Fm-3m Au(100) on P4/nmm BiOI(001); r2SCAN+rVV10 with HSE06 band edges (remark: this method failed a lab check: a barrier's change between two metals on one substrate); n-type SBH: -0.354 eV; p-type SBH: 2.36 eV
Fm-3m Ag(110) on I41/amd ScVO4(101); r2SCAN+rVV10 with HSE06 band edges (remark: this method failed a lab check: a barrier's change between two metals on one substrate); n-type SBH: 0.391 eV; p-type SBH: 3.75 eV
Cu(001) coating on SrHfO₃(001); r2SCAN+rVV10 with HSE06 band edges; n-type SBH: 1.88 eV
Zr3Au on InGaP2(110); r2SCAN with HSE06 band edges (remark: this method failed its lab check); n-type SBH: 0.70 eV; p-type SBH: 1.03 eV